Calculations on an In0.25Ga0.75As0.3125Sb0.6875/In0.25Al0.75As0.1875Sb0.8125 heterostructure, coherently strained to (001)-oriented InAs with HSE06 + SOC yield a conduction band offset (In0.25Al0.75As0.1875Sb0.8125 relative to In0.25Ga0.75As0.3125Sb0.6875) of 0.792 eV, a valence band offset (In0.25Ga0.75As0.3125Sb0.6875 relative to In0.25Al0.75As0.1875Sb0.8125) of 0.252 eV, a calculated band gap of In0.25Ga0.75As0.3125Sb0.6875 of 0.336 eV and a calculated band gap of In0.25Al0.75As0.1875Sb0.8125 of 1.38 eV.
With HSE06 + SOC, we obtain for an InxGa1−xAs (x = 0.5)/InxGa1−xP (x = 0.75) heterostructure, coherently strained to (001)-oriented In0.375Ga0.625As a conduction band offset (In0.75Ga0.25P relative to In0.5Ga0.5As) of 0.319 eV, a valence band offset (In0.5Ga0.5As relative to In0.75Ga0.25P) of 0.462 eV, a calculated band gap of In0.5Ga0.5As of 0.708 eV and a calculated band gap of In0.75Ga0.25P of 1.49 eV.
With HSE06 + SOC, we obtain for In0.625Ga0.375As0.125P0.875/In0.4375Al0.125Ga0.4375As0.5P0.5 on GaAs(001) a conduction band offset (In0.4375Al0.125Ga0.4375As0.5P0.5 relative to In0.625Ga0.375As0.125P0.875) of 0.078 eV, a valence band offset (In0.625Ga0.375As0.125P0.875 relative to In0.4375Al0.125Ga0.4375As0.5P0.5) of -0.109 eV, a calculated band gap of In0.625Ga0.375As0.125P0.875 of 1.579 eV and a calculated band gap of In0.4375Al0.125Ga0.4375As0.5P0.5 of 1.548 eV.
With HSE06 + SOC, we obtain for Mg0.25Zn0.75O/ZnO on Mg0.25Zn0.75O(10−10) a conduction band offset (ZnO relative to Mg0.25Zn0.75O) of -0.315 eV, a calculated band gap of Mg0.25Zn0.75O of 3.02 eV and a calculated band gap of ZnO of 2.47 eV.
With HSE06 + SOC, we obtain for a GaSb/In0.9375Ga0.0625As0.8125Sb0.1875 heterostructure, coherently strained to (001)-oriented GaSb a conduction band offset (In0.9375Ga0.0625As0.8125Sb0.1875 relative to GaSb) of -0.829 eV, a valence band offset (GaSb relative to In0.9375Ga0.0625As0.8125Sb0.1875) of 0.387 eV, a calculated band gap of GaSb of 0.589 eV and a calculated band gap of In0.9375Ga0.0625As0.8125Sb0.1875 of 0.147 eV.
Calculations on an InxGa1−xAs (x = 0.25)/InxGa1−xAs (x = 0.125) heterostructure, coherently strained to (001)-oriented In0.40625Ga0.59375As with HSE06 + SOC yield a conduction band offset (In0.125Ga0.875As relative to In0.25Ga0.75As) of 0.0666 eV, a valence band offset (In0.25Ga0.75As relative to In0.125Ga0.875As) of -0.0433 eV, a calculated band gap of In0.25Ga0.75As of 0.739 eV and a calculated band gap of In0.125Ga0.875As of 0.763 eV.
With a dielectric-dependent hybrid + SOC, we obtain for a KTaO3/LaAlxLu1−xO3 (x = 0.75) heterostructure, coherently strained to (001)-oriented LaAl0.75Lu0.25O3 (remark: this method failed a lab check: barrier for electrons) a conduction band offset (LaAl0.75Lu0.25O3 relative to KTaO3) of 2.589 eV.
Calculations on a BiInO3/KxAg1−xNbO3 (x = 0.5) heterostructure, coherently strained to (001)-oriented NdScO3 with a dielectric-dependent hybrid + SOC (remark: this method failed a lab check: barrier for electrons) yield a conduction band offset (K0.5Ag0.5NbO3 relative to BiInO3) of -1.084 eV.